Pb2SeTe (space group P3m1) | r²SCAN | volume of the unit cell 161.0 Å³ | number of atoms in the cell 4 | volume per atom 40.25 Å³
VSe (space group Cmcm) | GGA-PBEsol | volume of the unit cell 134.3 Å³ | number of formula units Z 4
ScTeSe (space group Cmcm) | r²SCAN | volume of the unit cell 325.2 Å³ | number of formula units Z 4
LiCo2(PO4)2 (space group C2) | r2SCAN+U | volume of the unit cell (26 atoms) 344.0 Å³
CoAl2Si (space group P63/mmc) | SevenNet-l3i5 (machine-learned potential) | volume of the unit cell (8 atoms) 106.7 Å³ | volume per atom 13.34 Å³
RbPaS3 (space group I4/mcm) | r²SCAN | volume of the unit cell 579.6 Å³ | number of atoms in the cell 20
Mo (space group Im-3m) | DFT-LDA | volume of the unit cell 30.00 Å³ | number of atoms in the cell 2
MgAs3P (space group Pc) | GGA-PBEsol | volume of the unit cell (Z = 2) 221.2 Å³ | volume per atom 22.12 Å³